When rhombohedral CaBi$_3$O$_6$ (space group R$\bar{3}$) is calculated with r²SCAN + SOC (remark: The undoped crystal's own electrons and holes change the coefficient by 10 μV/K or more up to 10²¹ per cm³ at 300 K, up to 10²¹ at 600 K and up to 10²¹ at 900 K, and the second set's often at heavier doping and lower temperature too. Those values hang on the overlap, and on giving electrons and holes the same relaxation time. r2SCAN can close a real gap. HSE06 gives these bands no gap), the undoped Seebeck coefficient (a, 300 K) is 13 μV/K, the undoped Seebeck coefficient (a, 600 K) is 25 μV/K, the undoped Seebeck coefficient (a, 900 K) is 34 μV/K, the undoped Seebeck coefficient (c, 300 K) is 10 μV/K, the undoped Seebeck coefficient (c, 600 K) is 15 μV/K and the undoped Seebeck coefficient (c, 900 K) is 18 μV/K. We ran HSE06 + SOC on rhombohedral CuScTe$_2$ (space group R3m) and found that its undoped Seebeck coefficient (a, 300 K) is 145 μV/K, its undoped Seebeck coefficient (a, 600 K) is 23 μV/K, its undoped Seebeck coefficient (a, 900 K) is -10 μV/K, its undoped Seebeck coefficient (c, 300 K) is 317 μV/K, its undoped Seebeck coefficient (c, 600 K) is 238 μV/K and its undoped Seebeck coefficient (c, 900 K) is 194 μV/K. We ran HSE06 + SOC on AgPtF5 (space group C2/c) and found that its undoped Seebeck coefficient (best conducting, 900 K) is -1101 μV/K, its undoped Seebeck coefficient (second, 900 K) is 854 μV/K and its undoped Seebeck coefficient (third, 900 K) is 320 μV/K. When tetragonal Ca$_4$SbAsO (space group I4mm) is calculated with r²SCAN + SOC, the undoped Seebeck coefficient (900 K) is -221 μV/K.